## Ni4 P9 Sn3 (R3, rhombohedral)
r2SCAN results
spin polarisation of the current, negative for the minority spin: 0.0 %
lowest plasma frequency of any direction: 1.48 eV
highest plasma frequency of any direction: 1.83 eV
resistivity times mean free path: 41.2 10⁻¹⁶ Ω m²
resistivity times mean free path, along the best axis: 31.4 10⁻¹⁶ Ω m²
resistivity times mean free path, along the worst axis: 48.9 10⁻¹⁶ Ω m²

## C4 I11 Y10 (C2/m, monoclinic)
r²SCAN+rVV10 results
spin polarisation of the current, negative for the minority spin: 0.0 %
root-mean-square Fermi velocity: 3.15 10⁵ m/s
lowest plasma frequency of any direction: 0.46 eV
resistivity times mean free path: 68.5 10⁻¹⁶ Ω m²
resistivity times mean free path, along the best axis: 25.7 10⁻¹⁶ Ω m²
resistivity times mean free path, along the worst axis: 473.8 10⁻¹⁶ Ω m²

## Al1 Si7 Ti4 (I4̄m2, tetragonal)
r2SCAN results
spin polarisation of the current, negative for the minority spin: 0.0 %
lowest plasma frequency of any direction: 1.69 eV
highest plasma frequency of any direction: 2.84 eV
resistivity times mean free path: 29.3 10⁻¹⁶ Ω m²
resistivity times mean free path, along the best axis: 23.4 10⁻¹⁶ Ω m²
resistivity times mean free path, along the worst axis: 59.1 10⁻¹⁶ Ω m²

## Nb5 O9 Sr2 (P4/mmm, tetragonal)
r²SCAN+rVV10 results
spin polarisation of the current, negative for the minority spin: 0.0 %
root-mean-square Fermi velocity: 5.76 10⁵ m/s
lowest plasma frequency of any direction: 1.36 eV
resistivity times mean free path: 29.6 10⁻¹⁶ Ω m²
resistivity times mean free path, along the best axis: 21.3 10⁻¹⁶ Ω m²
resistivity times mean free path, along the worst axis: 135.2 10⁻¹⁶ Ω m²

## TaSeS (P3m1)
r2SCAN results
spin polarisation of the current, negative for the minority spin: 0.0 %
lowest plasma frequency of any direction: 2.25 eV
highest plasma frequency of any direction: 5.40 eV
resistivity times mean free path: 13.9 10⁻¹⁶ Ω m²
resistivity times mean free path, along the best axis: 10.4 10⁻¹⁶ Ω m²
resistivity times mean free path, along the worst axis: 43.9 10⁻¹⁶ Ω m²

## cubic Laves phase ThIr₂
r2SCAN results
spin polarisation of the current, negative for the minority spin: 0.0 %

## Co1 Cu4 Li3 O8 (C2/m, monoclinic)
r2SCAN results
spin polarisation of the current, negative for the minority spin: -15 %
lowest plasma frequency of any direction: 1.02 eV
highest plasma frequency of any direction: 2.98 eV
resistivity times mean free path: 28.9 10⁻¹⁶ Ω m²
resistivity times mean free path, along the best axis: 15.9 10⁻¹⁶ Ω m²
resistivity times mean free path, along the worst axis: 96.4 10⁻¹⁶ Ω m²

## Pd1 Si1 Sr1 (P2₁3, cubic)
r2SCAN results
spin polarisation of the current, negative for the minority spin: 0.0 %

## B1 C1 Li3 Pt2 (P6̄m2, hexagonal)
r²SCAN+rVV10 results
spin polarisation of the current, negative for the minority spin: 0.0 %
root-mean-square Fermi velocity: 9.04 10⁵ m/s
lowest plasma frequency of any direction: 1.20 eV
resistivity times mean free path: 12.9 10⁻¹⁶ Ω m²
resistivity times mean free path, along the best axis: 8.8 10⁻¹⁶ Ω m²
resistivity times mean free path, along the worst axis: 199.3 10⁻¹⁶ Ω m²

## Al2 Be2 Co3 Cu2 (I4/mmm, tetragonal)
PBEsol results
spin polarisation of the current, negative for the minority spin: 0.0 %

## Pt1 Si1 Y1 (Pnma, orthorhombic)
r2SCAN results
spin polarisation of the current, negative for the minority spin: 0.0 %
lowest plasma frequency of any direction: 3.32 eV
highest plasma frequency of any direction: 5.06 eV
resistivity times mean free path: 17.1 10⁻¹⁶ Ω m²
resistivity times mean free path, along the best axis: 10.7 10⁻¹⁶ Ω m²
resistivity times mean free path, along the worst axis: 24.9 10⁻¹⁶ Ω m²

## Al3 Pd5 (Pbam, orthorhombic)
r2SCAN results
spin polarisation of the current, negative for the minority spin: 0.0 %
lowest plasma frequency of any direction: 3.47 eV
highest plasma frequency of any direction: 4.08 eV
resistivity times mean free path: 17.6 10⁻¹⁶ Ω m²
resistivity times mean free path, along the best axis: 15.2 10⁻¹⁶ Ω m²
resistivity times mean free path, along the worst axis: 20.5 10⁻¹⁶ Ω m²

## η-Hf₃N₂
r2SCAN results
spin polarisation of the current, negative for the minority spin: 0.0 %

## Ba2Ge5Si (Amm2)
r²SCAN+rVV10 results
spin polarisation of the current, negative for the minority spin: 0.0 %
root-mean-square Fermi velocity: 9.96 10⁵ m/s
lowest plasma frequency of any direction: 2.69 eV
resistivity times mean free path: 16.8 10⁻¹⁶ Ω m²
resistivity times mean free path, along the best axis: 7.8 10⁻¹⁶ Ω m²
resistivity times mean free path, along the worst axis: 40.6 10⁻¹⁶ Ω m²

## Rb2NiP (P-3m1)
r²SCAN+rVV10 results
spin polarisation of the current, negative for the minority spin: 0.0 %
root-mean-square Fermi velocity: 5.86 10⁵ m/s
lowest plasma frequency of any direction: 0.48 eV
resistivity times mean free path: 27.9 10⁻¹⁶ Ω m²
resistivity times mean free path, along the best axis: 9.5 10⁻¹⁶ Ω m²
highest plasma frequency: 5.51 eV

## In1 Th2 (I4/mcm, tetragonal)
r2SCAN results
spin polarisation of the current, negative for the minority spin: 0.0 %
lowest plasma frequency of any direction: 3.03 eV
highest plasma frequency of any direction: 3.98 eV
resistivity times mean free path: 19.2 10⁻¹⁶ Ω m²
resistivity times mean free path, along the best axis: 14.4 10⁻¹⁶ Ω m²
resistivity times mean free path, along the worst axis: 23.0 10⁻¹⁶ Ω m²

## C1 Ca2 N1 Ni2 (P4/mmm, tetragonal)
r²SCAN+rVV10 results
spin polarisation of the current, negative for the minority spin: 0.0 %
root-mean-square Fermi velocity: 6.05 10⁵ m/s
lowest plasma frequency of any direction: 1.46 eV
resistivity times mean free path: 12.2 10⁻¹⁶ Ω m²
resistivity times mean free path, along the best axis: 4.3 10⁻¹⁶ Ω m²
resistivity times mean free path, along the worst axis: 137.9 10⁻¹⁶ Ω m²

## Ti6Ru5Cu4 (I4/mmm)
r2SCAN results
spin polarisation of the current, negative for the minority spin: 0.0 %
lowest plasma frequency of any direction: 1.71 eV
highest plasma frequency of any direction: 3.96 eV
resistivity times mean free path: 18.9 10⁻¹⁶ Ω m²
resistivity times mean free path, along the best axis: 13.8 10⁻¹⁶ Ω m²
resistivity times mean free path, along the worst axis: 72.0 10⁻¹⁶ Ω m²